DFT results

Q: What does MS1 give for TaCuAl [P-62m]?
A: The volume per atom is 14.6 Å^3/atom.

Q: What does r²SCAN give for Ta$_{6}$VPt [Pm-3]?
A: The d ln μ/d ln V of the magnetic moment μ is 6.18 and the B is 220 GPa.

Task: estimate the r2SCAN with HSE06 band edges result for Cr on Ga's site in GaAl2As3 [Cc] (in the growth that favours it most).
Answer: E$_{f}$(q = +1, E$_{F}$ = E$_{VBM}$) 1.10 eV, E$_{f}$(q = 0, E$_{F}$ = E$_{VBM}$) 1.47 eV, E$_{f}$(q = -1, E$_{F}$ = E$_{VBM}$) 2.62 eV and E$_{f}$(q = -2, E$_{F}$ = E$_{VBM}$) 4.51 eV

Q: What does r2SCAN+rVV10 give for the rhombohedral SrSn$_{2}$As$_{2}$(0001)/B3 AlSb(111)B interface (remark: this method failed a lab check: work of separation)?
A: The work of separation is 0.850 J/m2.

Q: What does r2SCAN+rVV10 give for CoGa$_{2}$ [P4/mmm] ((110)-plane biaxial strain: -1%)?
A: The average DOS within approximately ±0.2 eV of the Fermi level is 0.500 states/eV per atom, the mean carrier speed at the Fermi energy is 5.620 10⁵ m/s, the ħω_p (directional average) is 6.002 eV, the direction-averaged ρλ is 9.265 10⁻¹⁶ Ω m², the energy relative to the unstrained structure is 2.256 meV atom⁻¹ and the mean in-plane stress (negative in compression) is -2.559 GPa.

Q: What does r²SCAN give for HfRhPdCu [Pmmm]?
A: The volume per atom is 14.8 Å^3/atom.

Task: estimate the r2SCAN+U result for Cs$_{2}$KNiF$_{6}$ [I4/mmm].
Answer: μ_0M_s 0.066 T

Q: What does PBEsol give for La$_{4}$Y$_{3}$ScO$_{12}$ [P-1]?
A: The crystallographic density D$_{x}$ is 6.070 g/cm3, the average nearest-neighbor distance ⟨d$_{NN}$⟩ is 2.214 Å, the a is 5.781 Å, the cell length b is 5.981 Å, the cell parameter along the c axis is 8.382 Å and the average nearest-neighbor distance around Sc (CN = 6) is 2.135 Å.

Task: estimate the r²SCAN result for Hf$_{2}$Ga$_{3}$Al [Cmmm].
Answer: bare intraband plasma frequency ħω_p 4.50 eV, unscreened plasma energy (minimum over polarisation directions) 3.67 eV, position of the lowest plasmon resonance 16.32 eV, solar absorptivity of the opaque material 42 %, daylight transmission at 10 nm thickness 19 % and hyperbolic window width 0.00 eV

Task: estimate the r2SCAN with spin–orbit coupling result for p-type conduction in TiPtSi [F-43m] (remark: The undoped crystal's own electrons and holes change the coefficient by 10 μV/K or more up to 10¹⁹ per cm³ at 900 K, and the second set's often at heavier doping and lower temperature too. Those values hang on the gap, and on giving electrons and holes the same relaxation time. HSE06 gives these bands a gap of 1.55 eV).
Answer: Seebeck coefficient S at T = 600 K and doping concentration 1e+18 cm⁻³ 706 uV/K, Seebeck coefficient S at T = 600 K and doping concentration 1e+19 cm⁻³ 510 uV/K, Seebeck coefficient S at T = 600 K and doping concentration 1e+20 cm⁻³ 314 uV/K and Seebeck coefficient S at T = 600 K and doping concentration 1e+21 cm⁻³ 141 uV/K

Task: estimate the r²SCAN result for Ti$_{\mathrm{In}}$ in PdIn [Pm-3m] (site fraction 1/16).
Answer: a 3.261 Å, ⟨d$_{NN}$⟩ (dopant site, 8-fold coordination) 2.729 Å and volumetric strain based on volume per atom -0.477 %

Q: What does r2SCAN+rVV10 give for K$_{2}$PbZnCl$_{6}$ [R-3]?
A: The volume per atom is 27.3 Å^3/atom.

Q: What does r2SCAN+rVV10 and r2SCAN give for Ga$_{2}$Te$_{2}$Se [Cc] (remark: signs depend on the cell's orientation)?
A: The piezoelectric coefficient d$_{31}$ is -0.6 pC/N, the piezoelectric coefficient d$_{32}$ is 1.5 pC/N, the piezoelectric coefficient d$_{33}$ is 1.6 pC/N and the piezoelectric coefficient d$_{35}$ is -3.7 pC/N.

Task: estimate the r2SCAN+rVV10 result for Rb$_{4}$HBr$_{2}$Cl [P2/m].
Answer: m$_{e}$* along b 0.64 m_e, electron effective mass m$_{e}$* at 10° to [101] 1.9 m_e and electron effective mass m$_{e}$* at 10° to [10−1] 3.6 m_e

Task: estimate the r2SCAN+rVV10 result for the tetragonal AgGaS$_{2}$(101)/cubic ZnS(110) interface.
Answer: work of separation 0.731 J/m2, shortest nearest-neighbour distance across the interface 2.31 Å and interface dipole -0.173 eV

Q: What does r²SCAN give for BaCa$_{2}$IrO$_{5}$ [Immm]?
A: The DOS at E$_{F}$ with SOC is 0.26 per eV per atom.

Q: What does HSE06 give for Li$_{4}$SSe(101) [P4/mmm] (10.0 Å thick layer)?
A: The valence band maximum below the vacuum level is 5.18 eV.

Q: What does r²SCAN give for Y$_{6}$SiAs$_{2}$Se$_{3}$ [C2/m]?
A: The elastic tensor component C$_{11}$ is 174 GPa, the elastic tensor component C$_{12}$ is 27.9 GPa, the elastic tensor component C$_{13}$ is 31.7 GPa, the elastic tensor component C$_{22}$ is 146 GPa, the elastic tensor component C$_{23}$ is 63.3 GPa and the elastic tensor component C$_{33}$ is 139 GPa.

Task: estimate the HSE06 result for Tl$_{3}$BiCl$_{6}$(110) [P4$_{2}$/m] (top layer a half layer of Tl, then Cl, from the bulk band edges).
Answer: valence band maximum below the vacuum level 6.49 eV

Task: estimate the r²SCAN result for Ho$_{2}$S$_{3}$ [Pnma].
Answer: modulus of rigidity (G) 47.2 GPa, elastic modulus 120 GPa, ν 0.27, crystallographic density D$_{x}$ 6.69 g/cm3, B 86.3 GPa and A$_{U}$ 0.28
Experimentally, Ho2S3 (monoclinic, P21/m) has a density of 5.92 g/cm³.

Task: estimate the r²SCAN result for Sr$_{8}$AuGa$_{2}$ [Cm].
Answer: Sr 4d projected DOS at the Fermi level (states/eV per Sr atom) 0.49, Au 5d projected DOS at the Fermi level (states/eV per Au atom) 0.023, Ga 4s projected DOS at the Fermi level (states/eV per Ga atom) 0.017 and Ga 4p projected DOS at the Fermi level (states/eV per Ga atom) 0.83

Task: estimate the r²SCAN result for YPt$_{2}$Ge$_{2}$ [P4/nmm].
Answer: EFG tensor eigenvalue V$_{zz}$ for Y 1.81 ×10²¹ V/m² and EFG asymmetry parameter η at the Y site 0.00

Task: estimate the PBEsol result for InSnSb [P3m1].
Answer: elastic modulus C$_{13}$ 34.11 GPa, elastic modulus C$_{33}$ 59.61 GPa, elastic modulus C$_{44}$ 32.93 GPa, Poisson's ratio (Voigt–Reuss–Hill average) 0.265, longitudinal sound speed in the polycrystalline material 3.263 km s⁻¹ and transverse elastic wave velocity in the polycrystal 1.844 km s⁻¹

Task: estimate the r2SCAN+rVV10 and r2SCAN result for MgGaAlSe$_{4}$ [I-4].
Answer: elastic tensor component C$_{11}$ 58.8 GPa, elastic tensor component C$_{12}$ 26.0 GPa, elastic tensor component C$_{13}$ 35.1 GPa, elastic tensor component C$_{33}$ 56.5 GPa, elastic tensor component C$_{44}$ 33.6 GPa and elastic tensor component C$_{66}$ 27.0 GPa

Q: What does r2SCAN+rVV10 with HSE06 band edges give for Li$_{\mathrm{Cd}}$ in CdZn$_{4}$Te$_{4}$S [Imm2] (in the growth environment that most promotes this defect)?
A: The formation energy for E$_{F}$ in the middle of the band gap is -0.28 eV.

Q: What does r2SCAN+rVV10 give for the cubic PbTe(100)/tetragonal ZnGa$_{2}$S$_{4}$(100) interface?
A: The work of separation is 0.31 J/m2, the shortest nearest-neighbour distance across the interface is 2.60 Å and the interface dipole is -1.01 eV.

Task: estimate the HSE06 result for F$_{\mathrm{O}}$ in Ca$_{4}$AsBiO [I4mm] (site fraction 1/5).
Answer: substitutional energy 1.00 eV

Task: estimate the r2SCAN+rVV10 with HSE06 band edges result for MoO3 on SnS2 (remark: this method failed a lab check: barrier for holes).
Answer: valence band offset ΔE$_{v}$ (positive if lower in MoO$_{3}$) 2.27 eV

Q: What does CHGNet 0.3.0 (machine-learned potential) give for BaSiV$_{2}$O$_{8}$ [P-3m1]?
A: The lowest q = 0 optical phonon frequency ν$_{opt}$ (minus sign if imaginary) is -58.94 cm^-1.

Q: What does GFN1-xTB (tight binding) give for 4H-Ge [P63/mmc] (+3% shear strain between [0001] and [11-20])?
A: The lowest q = 0 optical phonon frequency ν$_{opt}$ (minus sign if imaginary) is 41.33 cm^-1.

Task: estimate the r2SCAN+rVV10 result for C$_{14}$H$_{12}$N$_{2}$O$_{5}$ [P-1].
Answer: C 2p orbital occupancy per atom 2.6, occupied C 2p band center relative to the valence band maximum -4.90 eV, H 1s orbital occupancy per atom 0.6, occupied H 1s band center relative to the valence band maximum -6.09 eV, O 2p orbital occupancy per atom 4.6 and occupied O 2p band center relative to the valence band maximum -3.43 eV

Task: estimate the PBEsol result for NaAsSe$_{2}$ [R-3m].
Answer: heat of formation -0.52 eV/atom